Calculated properties

compound  space group  theory  result
La2CdPb  Amm2  PBE  unit-cell volume 265.7 Å³; number of formula units Z 2
Fe3RuCu2Al6  I4mm  r²SCAN  unit cell volume 303.7 Å³; number of formula units Z 2
ZnGe4S5  P3m1  r2SCAN+rVV10  cell volume V (Z = 1) 204.0 Å³
Pb2CdSnTe4  R-3m  r2SCAN+SOC  unit cell volume (hexagonal axes) 777.0 Å³; number of atoms in the cell 24
YAuCd  P-62m  r²SCAN  volume of the conventional unit cell (Z = 3) 203.1 Å³
Ba4Hf3RuO12  P4/mmm  SevenNet-0 (machine-learned potential)  volume of the conventional unit cell 290.5 Å³; number of atoms in the cell 20; volume per atom 14.52 Å³
Sr3PbTe4  Pm-3m  r2SCAN+rVV10  unit cell volume (8 atoms) 290.9 Å³
black orthorhombic cesium lead triiodide  -  PBE0  volume of the unit cell (20 atoms) 986.2 Å³